crystal, space group, system, theory, remark, work function [eV]
(111)-oriented NaZn13-type LaCu₁₃ surface, -, "top layer a half layer of Cu, then La", r²SCAN, -, 3.6
Fr₃Bi, -, "film, in (110) orientation,, thickness of about 10 Å, with substitution of the outermost Fr by Na", HISS, -, 3.0
(0001)-oriented La₂Ni₂GeSi surface, P6̄m2, "top layer La, then NiSi", r²SCAN, -, 3.2
(011̄1)-oriented RuIr₂Zn₉ surface, P3̄m1, -, r²SCAN, -, 4.2
(101)-oriented MgRh₄ surface, I4/m, "top layer a half layer of Mg, then Rh", r²SCAN, -, 4.1
(010)-oriented PtAg₂H₂ surface, Cmcm, -, r²SCAN+rVV10, -, 4.7
CaZnSn, -, "film, in (001) orientation,, ~8 Å thick, indexed on the ordered crystal's axes, outermost Ca replaced by La", WC, -, 2.4
(100)-oriented Nb₄CrN₅ surface, I4/m, t_film = 6.9 Å, PBEsol, -, 3.3
UAu2Al, Pnma, "(001) surface, ending in 2 Au over UAl", r²SCAN, -, 3.7
(011)-oriented MnRhGe surface, Ima2, "top layer Ge, then Mn₂Rh₂, Ge, 2 Rh, 2 Ge, Mn and Mn", r²SCAN, -, 4.5
(100)-oriented LuNi₄Sn₂ surface, I4/mcm, spin-restricted, r²SCAN, -, 4.0
(0001)-oriented RhSn surface, P6̄2m, -, r²SCAN, -, 4.5
(110)-oriented Co₃Pt₅ surface, Cmmm, "top layer CoPt, then CoPt and CoPt", r²SCAN, -, 4.7
(100)-oriented W₃O₈ surface, Cmmm, -, r²SCAN, -, 5.5
La2PdZn, P21/m, "(100) surface, 11.1 Å film", r²SCAN, -, 2.6
Zr₄SnSe₁₀, -, "point defect Va_Se⁰ (site 1 of 5) in a sheet, calculated in a cell of 30 atoms", optPBE-vdW, doubtful, 5.3
(101̄1)-oriented Ba₄SrGa₅Sn surface, P6̄m2, "top layer BaGa, then BaSr", r²SCAN, -, 2.2
(061)-oriented BaCu₄Te₂ surface, Cmmm, -, PBEsol, -, 3.5
(0001)-oriented ScMn₆Sn₄Ge₂ surface, P6/mmm, -, r²SCAN, -, 4.6
(001)-oriented VSn surface, I4/mmm, t_film = 14.8 Å, r²SCAN, -, 4.5
(011̄5)-oriented Th₄CSe₃ surface, R3̄m, -, r²SCAN, -, 2.9
(112̄0)-oriented NbCrGaC surface, P6₃mc, t_film = 4.5 Å, r²SCAN, -, 3.7
KZrS2, R-3m, (10-14) surface, r²SCAN+rVV10, -, 2.8
Co2Al9, P21/c, "(001) surface, ending in Co over 2 Al", r²SCAN, -, 4.4